We ran HSE06 + SOC on BiLaS3 [P21/m] and found that its undoped conductivity σ divided by scattering time τ at 900 K is 0.0021 ×10¹⁸ per Ω m s.
When CuScTe2 [R3m] is calculated with r²SCAN + SOC (remark: The undoped crystal's own electrons and holes change the coefficient by 10 μV/K or more up to 10¹⁹ per cm³ at 300 K, up to 10²⁰ at 600 K and up to 10²⁰ at 900 K, and the second set's often at heavier doping and lower temperature too. Those values, of which some even have their sign reversed, hang on the overlap, and on giving electrons and holes the same relaxation time. r2SCAN can close a real gap. HSE06 gives these bands a gap of 0.40 eV), the undoped conductivity σ along lattice vector a divided by scattering time τ at 300 K is 3.0 ×10¹⁸ per Ω m s, the undoped conductivity σ along lattice vector a divided by scattering time τ at 600 K is 6.9 ×10¹⁸ per Ω m s, the undoped conductivity σ along lattice vector a divided by scattering time τ at 900 K is 12 ×10¹⁸ per Ω m s, the undoped conductivity σ along lattice vector c divided by scattering time τ at 300 K is 1.7 ×10¹⁸ per Ω m s, the undoped conductivity σ along lattice vector c divided by scattering time τ at 600 K is 5.1 ×10¹⁸ per Ω m s and the undoped conductivity σ along lattice vector c divided by scattering time τ at 900 K is 9.2 ×10¹⁸ per Ω m s.
We ran r²SCAN + SOC on Ga2Se2Te [I41md] and found that its undoped conductivity σ divided by scattering time τ at 900 K is 6.3e-05 ×10¹⁸ per Ω m s.
We ran HSE06 + SOC on HgZn2Te3 [Cc] and found that its undoped electrical conductivity over relaxation time along the best-conducting direction at 600 K is 4.7e-05 ×10¹⁸ per Ω m s, its undoped electrical conductivity over relaxation time along the best-conducting direction at 900 K is 0.0035 ×10¹⁸ per Ω m s, its σ/τ (no doping, second principal direction, T = 600 K) is 4.5e-05 ×10¹⁸ per Ω m s, its σ/τ (no doping, second principal direction, T = 900 K) is 0.0033 ×10¹⁸ per Ω m s, its intrinsic conductivity per relaxation time σ/τ at 600 K along the least conductive axis is 4.4e-05 ×10¹⁸ per Ω m s and its intrinsic conductivity per relaxation time σ/τ at 900 K along the least conductive axis is 0.0032 ×10¹⁸ per Ω m s.
When MgCdSn2As4 [I-4] is calculated with HSE06 + SOC, the undoped conductivity σ divided by scattering time τ at 600 K is 0.0012 ×10¹⁸ per Ω m s and the undoped conductivity σ divided by scattering time τ at 900 K is 0.032 ×10¹⁸ per Ω m s.
We ran r²SCAN + SOC on wurtzite-stannite CdCu2GeS4 [Pmn21] (remark: The undoped crystal's own electrons and holes change the coefficient by 10 μV/K or more up to 10¹⁹ per cm³ at 900 K, and the second set's often at heavier doping and lower temperature too. Those values hang on the gap, and on giving electrons and holes the same relaxation time. r2SCAN usually makes a gap too narrow. HSE06 gives these bands a gap of 1.67 eV) and found that its undoped conductivity σ along lattice vector a divided by scattering time τ at 600 K is 0.0020 ×10¹⁸ per Ω m s, its undoped conductivity σ along lattice vector a divided by scattering time τ at 900 K is 0.051 ×10¹⁸ per Ω m s, its intrinsic σ/τ along b at 600 K is 0.0017 ×10¹⁸ per Ω m s, its intrinsic σ/τ along b at 900 K is 0.044 ×10¹⁸ per Ω m s, its undoped conductivity σ along lattice vector c divided by scattering time τ at 600 K is 0.0020 ×10¹⁸ per Ω m s and its undoped conductivity σ along lattice vector c divided by scattering time τ at 900 K is 0.052 ×10¹⁸ per Ω m s.
We ran HSE06 + SOC on Ag2BeSiTe4 [I-4] and found that its undoped conductivity σ divided by scattering time τ at 900 K is 0.00040 ×10¹⁸ per Ω m s.
When BiCa4SSb [I4mm] is calculated with r²SCAN + SOC (remark: The undoped crystal's own electrons and holes change the coefficient by 10 μV/K or more up to 10¹⁸ per cm³ at 900 K, and the second set's often at heavier doping and lower temperature too. Those values hang on the gap, and on giving electrons and holes the same relaxation time. r2SCAN usually makes a gap too narrow), the undoped conductivity σ along lattice vector a divided by scattering time τ at 600 K is 0.0010 ×10¹⁸ per Ω m s, the undoped conductivity σ along lattice vector a divided by scattering time τ at 900 K is 0.031 ×10¹⁸ per Ω m s, the undoped conductivity σ along lattice vector c divided by scattering time τ at 600 K is 0.00094 ×10¹⁸ per Ω m s and the undoped conductivity σ along lattice vector c divided by scattering time τ at 900 K is 0.025 ×10¹⁸ per Ω m s.